DFT results

[DFT-r2SCAN] GaAl2N3 in P3m1, at 3 GPa: lowest optical phonon frequency at Γ (imaginary shown as negative) = 149.5 cm^-1, directionally averaged lattice thermal conductivity κL at 300 K = 153.5 W/m-K, in-plane (⊥ c) lattice thermal conductivity at 300 K = 183.8 W/m-K, c-axis κ_lat at 300 K = 92.98 W/m-K, average lattice thermal conductivity of the isotopically pure crystal at 300 K = 163.1 W/m-K
[DFT-r2SCAN] Ca2Al3 in Immm: unit cell dimension a = 4.382 Å, b lattice parameter = 5.742 Å, lattice parameter c = 9.740 Å, density ρ = 2.183 g/cc, average nearest-neighbour interatomic distance = 2.902 Å